{"compound": "PtPdSi", "space_group": "P-62m", "method": "DFT-PBE", "volume of the unit cell [Å³]": 132.1, "number of formula units Z": 3, "volume per atom [Å³]": 14.68}
{"compound": "auric chloride (AuCl3)", "space_group": "P2_1/c", "method": "r²SCAN+D3(BJ)", "unit cell volume [Å³]": 414.7, "number of atoms in the cell": 16}
{"compound": "NiCoMo2Ti4", "space_group": "I4/mmm", "method": "MS-PBEl", "unit-cell volume [Å³]": 232.0, "number of formula units Z": 2}
{"compound": "Ni3Co2Fe", "space_group": "P2/m", "method": "DFT (LDA)", "conventional cell volume (Z = 1) [Å³]": 60.94}
{"compound": "IrFeBiO6", "space_group": "P312", "method": "r²SCAN+U", "volume of the conventional unit cell (Z = 1) [Å³]": 113.2}
{"compound": "BaSiBr6", "space_group": "Fm-3m", "method": "DFT-PBEsol", "unit cell volume [Å³]": 1343, "number of formula units Z": 4}
{"compound": "Au2KCs3As2", "space_group": "Pm", "method": "DFT (r2SCAN)", "unit cell volume (8 atoms) [Å³]": 283.9}
{"compound": "Nb3InC2", "space_group": "P63/mmc", "method": "DFT (r2SCAN)", "unit cell volume (Z = 2) [Å³]": 170.6}
{"compound": "Au2Ag3Pd5Mg2", "space_group": "Cm", "method": "EAM (force field)", "conventional cell volume [Å³]": 396.9, "number of atoms in the cell": 24, "volume per atom [Å³]": 16.54}
{"compound": "In3RhBa", "space_group": "Pnma", "method": "DFT (r2SCAN)", "unit-cell volume [Å³]": 517.0, "number of formula units Z": 4, "volume per atom [Å³]": 25.85}
{"compound": "Mo4GaS8", "space_group": "F-43m", "method": "DFT (r2SCAN)", "unit cell volume (Z = 4) [Å³]": 938.6}
{"compound": "molybdic anhydride (MoO3)", "space_group": "P6/mmm", "method": "TM", "unit cell volume [Å³]": 43.07, "number of atoms in the cell": 4}